crystal; symmetry; case; method; remark; result
Y₅MgRh₄; #123; -; r²SCAN; -; "Mg-site Vzz 0.65 ×10²¹ V/m²; electric field gradient asymmetry η at the magnesium nucleus 0.00; absolute value of the nuclear quadrupole coupling constant of magnesium 3.10 MHz; highest nuclear quadrupole resonance frequency of magnesium 0.931 MHz"
B2 HfRu; -; -; PBEsol + spin-orbit coupling; -; ρ(300 K) 5.8 micro-ohm cm
Ni₅O₄S; #194; (0001) surface plane; r²SCAN; -; valence band maximum below the vacuum level 6.18 eV
Ta3Pd; Cmmm; at 12 GPa; r²SCAN; -; "longest Ta bond length in the first coordination shell 3.399 angstrom; relative change in volume ΔV/V0 -5.085 %"
Zr3InB; Pm-3m; -; r²SCAN; -; E_form -0.51 eV atom⁻¹
Sr₂MgAl₃Ge₄; #115; -; r²SCAN; -; E_form -0.39 eV atom⁻¹
ordered LiSe₀.₇₅S₀.₂₅; #156; -; HSE; -; average volume per atom 18.6 Å³/atom
Hf₂CoNiSi₂Ge₂; #1; P1 configuration, 50% heteroatomic pairs; AM05; doubtful: it includes the strain energy of another functional's geometry; configurational energy relative to the ordered Pm structure containing 75% unlike pairs -4.381 meV atom⁻¹
InNb₂S₄; #44; -; r²SCAN; -; "single-crystal elastic constant C44 16.9 GPa; single-crystal elastic constant C55 53.5 GPa; single-crystal elastic constant C66 8.1 GPa"
CaCuP₂O₇; #14; neutral Ca-site vacancy, Ca-rich; r²SCAN; -; ΔEf 10.73 eV
CdZn₂Se₂Te; #156; -; GGA-PBEsol; -; "modulus of rigidity (Hill average) 20.01 GPa; Hill Young's modulus EH 53.32 GPa; c11 80.80 GPa; c12 36.86 GPa; c13 35.44 GPa; c33 102.7 GPa"
Ca₂ScVO₆; #14; evaluated at temperature T = 300 K; r²SCAN; -; "size of cubic forces relative to harmonic forces in per cent for classical thermal motion 15; % of heat-carrying phonon scattering from 4ph processes 14; percent of lattice heat conduction due to interband phonon tunneling 34"
NaMg3(HPO4)2(PO4); C2/c; -; r²SCAN; -; E_form -2.52 eV atom⁻¹
CuAuIn₂S₄; #42; Cu-on-In antisite; r2SCAN with HSE06 band edges; further charges may be stable; "number of unpaired electrons per defect of charge 0 2; number of unpaired electrons per defect of charge -1 1; number of unpaired electrons per defect of charge -2 0.00"
ScAu₄; #87; -; r²SCAN; -; "single-crystal elastic constant C11 181 GPa; single-crystal elastic constant C12 121 GPa; single-crystal elastic constant C13 127 GPa; single-crystal elastic constant C33 184 GPa; single-crystal elastic constant C44 65.4 GPa; single-crystal elastic constant C66 46.5 GPa"
MgMo₃S₄; #2; -; r²SCAN; -; calculated energy gap 1.34 eV
ordered Cs₀.₅K₁.₅AgSb; #6; -; PET-OMat-S+D3(BJ) (machine-learned potential); -; compression modulus 18 GPa
CdScS2; R-3m; on the lattice of MgScS2; HSE; -; frequency of the lowest Γ-point optical mode (negative values denote imaginary frequencies) 127.2 1/cm
Mg₃ZnAl₃Ge₂; #157; neutral Al-site vacancy, vs. pure elements, 27 atoms/cell; r²SCAN; -; ΔEf 0.33 eV
CsLiTlBr₃; #11; -; r2SCAN+rVV10; -; "Cs-site Vzz -3.96 ×10²¹ V/m²; electric field gradient asymmetry η at the cesium nucleus 0.13; absolute value of the nuclear quadrupole coupling constant of cesium 0.329 MHz; highest nuclear quadrupole resonance frequency of cesium 0.070 MHz; Li-site Vzz 0.058 ×10²¹ V/m²; electric field gradient asymmetry η at the lithium nucleus 0.96"
ordered In₀.₅Al₀.₅Sb; #160; Al interstitial; HSE; further charges may be stable; "charge-state transition level (+/0) referenced to the VBM 1.16 eV; charge-state transition level (+/0) under the CBM 0.00 eV"
Ba₃MnN₃; #176; -; r²SCAN; -; number of electrons per f.u. not assigned to any atom 0.15
La₃N₂I₃; #63; -; r2SCAN+rVV10; -; "E_hull 44 meV atom⁻¹; energy of cohesion 5.08 eV atom⁻¹; crystallographic density Dx 5.86 g/cc; SOC-corrected formation energy -1.740 eV atom⁻¹"
Sr2PbS3; Immm; -; r2SCAN shifted to the HSE06 gap + spin-orbit coupling; -; "calculated absorption onset energy minus bandgap 0.00 eV; direct absorption edge (α = 10 μm⁻¹) 2.45 eV; coefficient of direct absorption for 589 nm light 0.00 per μm; ideal solar cell efficiency for a 0.5 μm thick absorber with direct absorption only 15.8 %"
Cs₂OsI₂Cl₄; #139; -; r2SCAN+rVV10; -; absolute value of the spin moment μS at the Os site (SOC included) 1.08 Bohr magnetons
InAsSe; #62; -; r2SCAN+rVV10; without LO-TO splitting; highest Γ-point phonon frequency 261 1/cm
Ca6Ag2Sn7; C2/m; -; r²SCAN; -; "plasma frequency 3.39 eV; Fermi velocity vF (rms) 6.89 ×10⁵ m/s; resistivity–mean free path product (ρλ) 32.8 ×10⁻¹⁶ Ω m²; ωp,min 0.89 eV; max. plasma freq. 4.39 eV; product of bulk resistivity and mean free path (ρ0λ) along the optimal axis 18.0 ×10⁻¹⁶ Ω m²"
strontium magnesium fluoride; #63; -; HSE; -; calculated minimum direct band gap 8.623 eV
W in place of Ti at the interface of C49-TiSi2(131) on Si(111); -; 0.65×10¹⁴ per cm²; r²SCAN; "an idealized interface; this method failed its lab check"; "segregation energy from bulk C49-TiSi₂ -1.22 eV; change in n-type Schottky barrier height (doped − undoped) -0.02 eV"
magnesium germanide; #194; -; r²SCAN; -; total magnetic moment per atom 0.00 μB/atom
GdMgGa; #189; -; r²SCAN; -; electronic density of states at the Fermi level N(EF) 0.12 per eV per atom
film of YB₆ (110) [Pm3̄m] on CaO₂ (001) [I4/mmm]; -; -; r2SCAN+rVV10; this method failed a lab check: work of separation; interfacial work of separation 4.78 J/m²